DFT results

* monoclinic ZnAlSiN3 (P2_1): r2SCAN meta-GGA total magnetic moment 0.00 μB/formula unit
* rhombohedral Y2CS (R-3m): r2SCANh net moment 0.00 μB/formula unit
* monoclinic EuGaO3 (C2/m): HSE06 hybrid DFT (remark: another spin order may be lower) net magnetic moment 6.0 μB/formula unit
* hexagonal In2SeS (P-6m2): r2SCAN+rVV10 M_tot per f.u. 0.00 Bohr magnetons